Computed values

Ca3Ag3Al8 (Immm, #71) by r2SCAN → energy above hull 30 meV/atom, cohesive energy 3.40 eV/atom, states at Fermi level 0.26 per eV per atom, unenhanced Sommerfeld coefficient 8.7 mJ/(mol K²), density 3.88 g/cm³
Ca2Mg2Zn15 (R-3m) by r2SCAN → energy above hull 29 meV/atom, cohesive energy 1.76 eV/atom, states at Fermi level 0.33 per eV per atom, unenhanced Sommerfeld coefficient 14.8 mJ/(mol K²), density 5.90 g/cm³
Hf4NbS8Te2 (P3m1, #156), +2% uniaxial strain along [11-20], other dimensions held by PBEsol+DMFT → electronic heat capacity coefficient γ 12.57 mJ/(mol K²)
Cu7Ge (Fm-3m, #225) by r2SCAN → isochoric heat capacity (50 K) 54.4 J/(mol K), isochoric heat capacity (100 K) 131.2 J/(mol K), isochoric heat capacity (200 K) 177.6 J/(mol K), isochoric heat capacity (298 K) 189.6 J/(mol K), isochoric heat capacity (600 K) 196.8 J/(mol K), isochoric heat capacity (1000 K) 198.4 J/(mol K)
TaV2Ge6(0 0 1) surface (C222, #21), 13.2 Å film by PBEsol+DMFT → electronic heat capacity coefficient γ 42.696 mJ/(mol K²)
Mn2Se3 (R-3m, #166) by r2SCAN+rVV10 → energy above hull 34 meV/atom, cohesive energy 3.76 eV/atom, states at Fermi level 0.23 per eV per atom, unenhanced Sommerfeld coefficient 2.70 mJ/(mol K²), density 5.55 g/cm³
ScAsSe3 (P21/m, #11) by PBEsol → lowest optical phonon at the zone centre (negative if imaginary) 52.42 cm⁻¹, mean linear thermal expansion coefficient at 300 K 13.70 10⁻⁶/K, mean Grüneisen parameter at 300 K 0.909, heat capacity at constant pressure at 300 K 120.55 J/(mol K), entropy at 298.15 K 189.85 J/(mol K)
Ti6CO2 (Pnnm) by PBEsol+DMFT → electronic heat capacity coefficient γ 21.267 mJ/(mol K²)
Ti2CuAl3 (R-3m) by PBEsol+DMFT → electronic heat capacity coefficient γ 19.218 mJ/(mol K²)
chalcopyrite CdGeP2 (I-42d) by PBEsol → lowest optical phonon at the zone centre (negative if imaginary) 59.41 cm⁻¹, mean linear thermal expansion coefficient at 300 K 4.937 10⁻⁶/K, mean Grüneisen parameter at 300 K 0.654, heat capacity at constant pressure at 300 K 89.40 J/(mol K), entropy at 298.15 K 121.76 J/(mol K); vs measured: linear thermal expansion coefficient 3.2 10⁻⁶/K (300 K), standard entropy 135.6 J/(mol K)
Mg2InSbO6 (R3, #146) by r2SCAN → isochoric heat capacity (50 K) 17 J/(mol K), isochoric heat capacity (100 K) 60 J/(mol K), isochoric heat capacity (200 K) 141 J/(mol K), isochoric heat capacity (298 K) 185 J/(mol K), isochoric heat capacity (600 K) 230 J/(mol K), isochoric heat capacity (1000 K) 242 J/(mol K)
copper(III) fluoride (CuF3) (R-3c, #167) by r2SCAN → isochoric heat capacity (50 K) 9.6 J/(mol K), isochoric heat capacity (100 K) 33.6 J/(mol K), isochoric heat capacity (200 K) 66.4 J/(mol K), isochoric heat capacity (298 K) 81.2 J/(mol K), isochoric heat capacity (600 K) 94.4 J/(mol K), isochoric heat capacity (1000 K) 97.6 J/(mol K)
Fe(C4H4N8)(SCN)2·2H2O (P-1) by r2SCAN+rVV10 → vibrational entropy (50 K) 32 J/(mol K), vibrational entropy (100 K) 99 J/(mol K), vibrational entropy (200 K) 229 J/(mol K), vibrational entropy (298 K) 345 J/(mol K), vibrational entropy (600 K) 641 J/(mol K), vibrational entropy (1000 K) 922 J/(mol K)
SrPdBi (P63/mmc, #194) by r2SCAN+rVV10 → energy above hull 41 meV/atom, cohesive energy 3.77 eV/atom, states at Fermi level 0.90 per eV per atom, unenhanced Sommerfeld coefficient 6.36 mJ/(mol K²), density 7.88 g/cm³, formation energy with spin-orbit coupling -0.774 eV/atom
YThB5 (P21/c) by r2SCAN, quasi-harmonic to first order, at constant pressure, with the electrons' part, if any → heat capacity at constant pressure at 300 K by r2SCAN 116.2 J/(mol K)
Cd4ZnTe5 (I-4, #82) by r2SCAN+rVV10, harmonic, at constant volume → harmonic heat capacity at 298 K by r2SCAN 243 J/(mol K)
iron(III) niobate (FeNbO4) (C2/m, #12) by r2SCAN+U → isochoric heat capacity (50 K) 12.6 J/(mol K), isochoric heat capacity (100 K) 43.8 J/(mol K), isochoric heat capacity (200 K) 89.4 J/(mol K), isochoric heat capacity (298 K) 112.8 J/(mol K), isochoric heat capacity (600 K) 138.0 J/(mol K), isochoric heat capacity (1000 K) 145.2 J/(mol K)
niobium diphosphide (NbP2) (C2/m, #12) by r2SCAN → vibrational entropy (50 K) 1.8 J/(mol K), vibrational entropy (100 K) 11.7 J/(mol K), vibrational entropy (200 K) 39.6 J/(mol K), vibrational entropy (298 K) 63.3 J/(mol K), vibrational entropy (600 K) 111.3 J/(mol K), vibrational entropy (1000 K) 148.5 J/(mol K)
YAu (Cmcm, #63) by r2SCAN → isochoric heat capacity (50 K) 26.2 J/(mol K), isochoric heat capacity (100 K) 41.2 J/(mol K), isochoric heat capacity (200 K) 47.4 J/(mol K), isochoric heat capacity (298 K) 48.8 J/(mol K), isochoric heat capacity (600 K) 49.6 J/(mol K), isochoric heat capacity (1000 K) 49.8 J/(mol K)
Mg2Ag3In (Cmmm, #65) by r2SCAN → energy above hull 13 meV/atom, cohesive energy 2.57 eV/atom, states at Fermi level 0.23 per eV per atom, unenhanced Sommerfeld coefficient 3.18 mJ/(mol K²), density 7.27 g/cm³
Sc4TiN5 (C2/m) by r2SCAN, harmonic → ratio of the lowest phonon gap's upper edge to its lower (1 if there is no gap) by r2SCAN 1, zero-point energy by r2SCAN 72.6 meV per atom, vibrational entropy at 298 K by r2SCAN 146 J/(mol K)
ZrTiCuAu (P4mm, #99) by r2SCAN → energy above hull 66 meV/atom, cohesive energy 4.75 eV/atom, states at Fermi level 0.60 per eV per atom, unenhanced Sommerfeld coefficient 5.64 mJ/(mol K²), density 9.72 g/cm³, formation energy with spin-orbit coupling -0.340 eV/atom
Ti2Ir2Co2CdGa (P-4m2, #115), on the lattice of Ti2Ir2Co2ZnGa by PBEsol+DMFT → electronic heat capacity coefficient γ 28.552 mJ/(mol K²)
CuBi with Fe on 6 of 12 Cu sites and Zn on 1 of 12 Bi sites by r2SCAN (remark: it fails the test of stability) → volume change on forming from the elements -3.30 %, heat of formation 0.175 eV/atom, energy above competing phases 0.19 eV/atom
amorphous Ga24As34Se42 by r2SCAN+rVV10 (remark: a learned potential made the glass) → vibrational entropy at 300 K 4.59 k_B per atom, zero-point energy 28.3 meV/atom
Mg7Au2In (I4/mmm, #139) by r2SCAN → energy above hull 26 meV/atom, cohesive energy 2.47 eV/atom, states at Fermi level 0.33 per eV per atom, unenhanced Sommerfeld coefficient 7.8 mJ/(mol K²), density 5.19 g/cm³, formation energy with spin-orbit coupling -0.363 eV/atom
Ta6MoMn5 (Cmmm, #65) by r2SCAN → energy above hull 36 meV/atom, cohesive energy 5.90 eV/atom, states at Fermi level 0.45 per eV per atom, unenhanced Sommerfeld coefficient 12.8 mJ/(mol K²), density 13.84 g/cm³, formation energy with spin-orbit coupling -0.115 eV/atom
La6RuIr2Pd (R3) by r2SCAN → energy above hull 39 meV/atom, cohesive energy 5.43 eV/atom, states at Fermi level 0.47 per eV per atom, unenhanced Sommerfeld coefficient 11.2 mJ/(mol K²), density 7.88 g/cm³, formation energy with spin-orbit coupling -0.583 eV/atom
LuCr4C4 (I4/m) by PBEsol+DMFT → electronic heat capacity coefficient γ 21.708 mJ/(mol K²)
Sc5ZrAl3 (P63/mcm) by r2SCAN → energy above hull 9 meV/atom, cohesive energy 4.44 eV/atom, states at Fermi level 0.83 per eV per atom, unenhanced Sommerfeld coefficient 17.73 mJ/(mol K²), density 3.46 g/cm³
Hf6PdCu (I4/mmm, #139) by r2SCAN → energy above hull 42 meV/atom, cohesive energy 5.98 eV/atom, states at Fermi level 0.75 per eV per atom, unenhanced Sommerfeld coefficient 14.16 mJ/(mol K²), density 13.05 g/cm³, formation energy with spin-orbit coupling -0.210 eV/atom
CrNb2S6 (C2/m) by r2SCAN+rVV10 → energy above hull 52 meV/atom, cohesive energy 5.05 eV/atom, states at Fermi level 0.29 per eV per atom, unenhanced Sommerfeld coefficient 6.21 mJ/(mol K²), density 4.01 g/cm³